* F6HfKNa [P312]: r²SCAN cell volume 157.1 Å³, number of formula units Z 1
* SiTi [Cmcm]: LDA volume of the conventional unit cell (8 atoms) 113.2 Å³